orthorhombic CuAl2Si2O7F2 (Pnma)
functional: r2SCAN
ΔE_hull: 7 meV/atom
E_coh: 5.96 eV/atom
ρ_calc: 3.63 g/cc